| Compound | Space group | Case | Functional | Remark | Result |
|---|---|---|---|---|---|
| La6GeAs3P2 | C2/m | - | r2SCAN+rVV10 | - | principal EFG component V_zz at the Ge site 5.22 ×10²¹ V/m²; electric field gradient asymmetry η at the germanium nucleus 0.86; size of the Ge NMR quadrupolar coupling C_Q 24.7 MHz; Ge NQR frequency ν_NQR (highest line) 3.86 MHz; principal EFG component V_zz at the P site 0.09 ×10²¹ V/m²; electric field gradient asymmetry η at the phosphorus nucleus 0.35 |
| galena (PbS) | Fm-3m | holes | r2SCAN+SOC | The undoped crystal's own electrons and holes change the coefficient by 10 μV/K or more up to 10¹⁸ per cm³ at 300 K, up to 10¹⁹ at 600 K and up to 10¹⁹ at 900 K, and the second set's often at heavier doping and lower temperature too. Those values hang on the gap, and on giving electrons and holes the same relaxation time. r2SCAN usually makes a gap too narrow. HSE06 gives these bands a gap of 0.29 eV | maximum PF/τ at 300 K with a Seebeck coefficient of at least 100 μV/K in magnitude 4.2 ×10¹⁰ W/(m K² s); maximum PF/τ at 600 K with a Seebeck coefficient of at least 100 μV/K in magnitude 20 ×10¹⁰ W/(m K² s) |
| LiMgH3 | R3c | (10-17) surface | r2SCAN | - | specific surface energy 0.7 J/m2 |
| MnSr4F10 | I4/m | - | r2SCAN+U | - | shear modulus G 28.8 GPa; Young's modulus of elasticity 77.2 GPa; negative ratio of transverse to axial strain 0.34; D_calc 4.34 g cm⁻³; bulk modulus −V(∂P/∂V) 80.7 GPa; universal anisotropy 0.74 |
| InZnNbHf | P4mm | - | HSE03 | - | wavenumber of the lowest-lying optical phonon at the Brillouin zone centre (negative if imaginary) 92.58 cm-1 |
| tungsten mononitride | P6_3mc | - | PBEsol | - | wavenumber of the lowest-lying optical phonon at the Brillouin zone centre (negative if imaginary) 44.92 cm-1 |
| Al2Se5 | C2/m | sheet, 2 layers | N12-SX | - | calculated VBM–CBM gap 2.3 eV |
| PtAu2Sn2Ge2 | C2/m | - | r2SCAN | - | elastic stiffness constant C46 21.1 GPa |
| MnSmSi | P4/nmm | - | r2SCAN | - | principal EFG component V_zz at the Mn site 0.02 ×10²¹ V/m²; principal EFG component V_zz at the Si site 0.62 ×10²¹ V/m²; electric field gradient asymmetry η at the silicon nucleus 0.00 |
| Zn2FeZr3 | P4/mmm | - | r2SCAN | - | log-log slope of magnetic moment versus volume 2.69; bulk modulus −V(∂P/∂V) 111 GPa |
| Sc3MgN | Pm-3m | - | PET-OMAD-S (machine-learned potential) | - | bulk modulus 94 GPa |
| Ga5Mn2 | P4/mbm | (100) slab, outermost layer half a plane of Ga, subsurface Ga and Mn | r2SCAN | - | outward shift δz of outer Ga atoms with respect to mid-slab 0.20 angstrom |
| Rb3BrCl2 | Immm | - | r2SCAN+rVV10 | - | average Bader charge of Rb 0.85 e; average Bader charge of Br -0.83 e; average Bader charge of Cl -0.86 e |
| RuCr2V | F-43m | - | r2SCAN | - | 3d-projected electron count per V site in the occupied bands 3.9; centre of gravity of the occupied V 3d states with respect to the Fermi energy -2.26 eV; 3d-projected electron count per Cr site in the occupied bands 5.0; centre of gravity of the occupied Cr 3d states with respect to the Fermi energy -2.50 eV; 4d-projected electron count per Ru site in the occupied bands 7.3; centre of gravity of the occupied Ru 4d states with respect to the Fermi energy -3.38 eV |
| Ta3Cu3N | Fd-3m | - | r2SCAN | - | average Bader charge of Ta 1.09 e; average Bader charge of Cu -0.44 e; average Bader charge of N -1.95 e |
| Rh2CoGe4 | C2/m | - | r2SCAN | - | 4p-projected electron count per Ge site in the occupied bands 2.5; centre of gravity of the occupied Ge 4p states with respect to the Fermi energy -3.43 eV |